Calculated properties

r²SCAN gives ordered Ba0.5Sr0.5 (space group No. 65) a saturation magnetic polarisation Js of 0.009 T and a degree of spin polarisation at the Fermi energy of 5 %.
r2SCAN+rVV10 predicts that Ce3SrS6 (space group No. 11) has a saturation magnetic polarisation Js of 0.090 T and a degree of spin polarisation at the Fermi energy of 100 %.
r2SCAN+rVV10 predicts that PaMnCsSe3 (space group No. 63) has a saturation magnetic polarisation Js of 0.19 T and a degree of spin polarisation at the Fermi energy of -100 %.
r2SCAN+U predicts that CuV2(P2O7)2 (space group P21/c) has a saturation magnetic polarisation Js of 0.13 T.
r²SCAN gives FeTa2B2 (space group No. 71) a saturation magnetic polarisation Js of 0.42 T and a degree of spin polarisation at the Fermi energy of 26 %.
r²SCAN gives MgHf3Co8 (space group P3m1) a saturation magnetic polarisation Js of 0.73 T and a degree of spin polarisation at the Fermi energy of -46 %.
r²SCAN predicts that Zr2Bi (space group Cmcm) has a saturation magnetic polarisation Js of 0.087 T and a degree of spin polarisation at the Fermi energy of -5 %.